Ba2La2CoTe2O12 [R-3] | r2SCAN+U | electron band mass 0.92 m_0
Rb4Mn3F10 (rubidium manganese fluoride) [#139] | r2SCAN+U | electron band mass 0.52 m_0
NaSrScCl6 (sodium strontium scandium chloride) [#163] | r2SCAN+rVV10 | electron band mass 16.00 m_0
Sr3CaSO3 [#38] | r2SCAN meta-GGA (remark: doubtful) | electron band mass 0.49 m_0
Pd2PtCd2O8 (palladium platinum cadmium oxide) [#12] | GGA-PBEsol (remark: doubtful) | electron band mass 1.12 m_0
MgAlBO4 [#62] | r2SCAN meta-GGA | electron band mass 0.47 m_0
CsBaYCl6 (cesium barium yttrium chloride) [#163] | r2SCAN+rVV10 | electron band mass 6.20 m_0
Ba2GaNpO6 (barium gallium neptunium oxide) [#225] | r2SCAN meta-GGA | electron band mass 1.70 m_0
SnSi4C5 [Imm2] | r2SCAN meta-GGA | electron band mass 0.29 m_0
Bi4Te4I3Cl [Cm] | r2SCAN+D4 | electron band mass 0.27 m_0
BaCu2TiS4 (barium copper titanium sulfide) [#23], at 4.5 GPa | DFT-LDA | electron band mass 0.46 m_0
ZnCoSi2O6 [#15] | r2SCAN+U | electron band mass 46.00 m_0
Na2TlUCl6 (sodium thallium uranium chloride) [#146] | r2SCAN+U | electron band mass 3.40 m_0
K2NiF4-type calcium orthogermanate, +1.5% biaxial strain in the (100) plane | TASK | electron band mass 0.48 m_0
CaGe5Br12 [#12] | r2SCAN+rVV10 | electron band mass 0.49 m_0
BaSrNiWO6 [#216] | r2SCAN+U | electron band mass 2.30 m_0
ordered Sc0.625In0.375N [#166] | r2SCAN meta-GGA | electron band mass 0.64 m_0
ordered BeZn2STe0.5Se1.5 [#5] | MGGAC | electron band mass 0.27 m_0
CsScUSe5 (cesium scandium uranium selenide) [#63] | r2SCAN+rVV10 | electron band mass 6.00 m_0
ZrCl3 [C2/m] | r2SCAN+rVV10 | electron band mass 3.10 m_0
Ca4SiN4 [#14] | r2SCAN meta-GGA | electron band mass 0.57 m_0
HgWO4 [C2/c] | r2SCAN meta-GGA | electron band mass 0.80 m_0
Rb2Sm2PaTe6 (rubidium samarium protactinium telluride) [#12] | r2SCAN+rVV10 | electron band mass 2.00 m_0
BaFeBr4 (barium iron bromide) [#98] | r2SCAN+U+rVV10 | electron band mass 37.00 m_0
SrAsH [#160] | r2SCAN meta-GGA | electron band mass 0.37 m_0
Cs3Au2Br11 (cesium gold bromide) [#14] | r2SCAN+rVV10 | electron band mass 2.60 m_0
MgB2GeO6 [R-3] | r2SCAN+rVV10 | electron band mass 1.03 m_0
NaHgPS4 [#82] | BEEF-vdW | electron band mass 0.50 m_0
Cs3RhF6 (cesium rhodium fluoride) [#12], -2% uniaxial strain along [010] | r2SCAN meta-GGA (remark: doubtful) | electron band mass 2.37 m_0
Ga5Al2Sb7 (gallium aluminum antimonide) [#119], -2.4% uniaxial strain along [001] | GGA-PBEsol (remark: doubtful: the gap is so narrow that the bands may be inverted) | electron band mass 0.03 m_0
MoO(P2O7) [#14] | r2SCAN meta-GGA | electron band mass 4.70 m_0
BaSb2Se4 [#14] | r2SCAN+rVV10 | electron band mass 0.66 m_0